First-principles data

crystal	method	remark	result
NbRh/Si (110) stack	r2SCAN with HSE06 band edges	this method failed its lab check	φBn 0.59 eV; φBp 0.52 eV
NiSi(212)/Si(001) interface	r2SCAN meta-GGA	an idealized interface; this method failed its lab check	electron SBH 0.57 eV; Schottky barrier height for holes 0.21 eV